First-principles data

Calculations on Ni3Si (Pm-3m) with r²SCAN yield a net magnetic moment of 0.00 μB per formula unit.
With MS0, we obtain for BaNi2Ge2O7 (I4/mmm) (remark: not the ground state) a magnetic moment of 4.00 μB/formula unit.